Simulation summary

With r2SCAN+rVV10, we obtain for orthorhombic BiRhSr in #62 a states at the Fermi level per eV per atom of its element (Sr 4d) of 0.32, a states at the Fermi level per eV per atom of its element (Rh 4d) of 0.72, a states at the Fermi level per eV per atom of its element (Bi 6s) of 0.037 and a states at the Fermi level per eV per atom of its element (Bi 6p) of 0.52.
With r2SCAN meta-GGA, we obtain for tetragonal AlCo6Ge in #123 an energy of formation of -0.13 eV/atom.
With r2SCAN meta-GGA, we obtain for a HfFe6Ge6-type Mn6GdGe6(11-22) slab a work function of 3.99 eV.
With r2SCAN+rVV10 with HSE06 band edges, we obtain for selenium on the zinc site in ZnY2Se4 spinel (in the growth that favours it most) (remark: further charges may be stable) a formation energy with Fermi level in mid gap of 1.65 eV.
With r2SCAN+U, we obtain for rhombohedral Mn3ZnO7 in #148 a gap slope with pressure of 19.3 meV/GPa, a theoretical gap slope with log volume of -1.90 eV, a theoretical least direct gap slope with log volume of -2.52 eV, a log moment slope with log volume of 0.25 and a hydrostatic bulk modulus of 98.5 GPa.
Calculations on electron carriers in luzonite AlGa3As4 in #215 with r2SCAN + SOC yield a highest power factor over relaxation time (300 K) of 10 ×10¹⁰ W/(m K² s), a highest power factor over relaxation time (600 K) of 41 ×10¹⁰ W/(m K² s) and a highest power factor over relaxation time (900 K) of 91 ×10¹⁰ W/(m K² s).
With r2SCAN meta-GGA, we obtain for C14 Al2Hf a density of 7.53 g/cm³, an energy above competing phases of -51 meV/atom, a cohesive energy of 5.03 eV/atom and a states at Fermi level of 0.28 per eV per atom. In the lab, it shows a density of 7.532 g/cm³ (X-ray).
Calculations on orthorhombic Pt2Ti4Si3Ge in #38 with PBEsol+DMFT yield a largest lasting moment of a d shell in the paramagnet of 0.191 μB, a largest instantaneous moment of a d shell of 1.655 μB and a mass enhancement of the quasiparticles of 1.199.
Calculations on monoclinic GaCd2CuTe3S in #8 with PET-OMat-S (machine-learned potential) yield a shear modulus (Hill average) of 18.27 GPa, a Young's modulus (Hill average) of 48.15 GPa, a highest zone-centre vibration of the computed cell of 265.5 cm⁻¹, an energy of mixing from CuCd2GaTe4 and CuCd2GaS4 in the I-42m structure of 19.97 meV/atom, a Poisson's ratio (Hill average) of 0.318 and a longitudinal speed of sound in a polycrystal of 3.541 km/s.
With r2SCAN+rVV10, we obtain for C14H10CuN6O4 in Cc an electrons per atom (filled shells, N 2p) of 3.2, a band centre from the valence band top (filled shells, N 2p) of -5.86 eV, an electrons per atom (filled shells, H 1s) of 0.6 and a band centre from the valence band top (filled shells, H 1s) of -6.64 eV.
With r2SCAN meta-GGA, we obtain for VMoB3 in Cmcm a shear modulus of 218 GPa, a Young's modulus of 528 GPa, a Poisson ratio of 0.21, a density of 6.77 g/cm³, a hydrostatic bulk modulus of 308 GPa and a universal anisotropy index of 0.10.
With r2SCAN+U+rVV10, we obtain for monoclinic TiCu2Si4O12 in #12 an exfoliation energy of 15.2 meV/Å².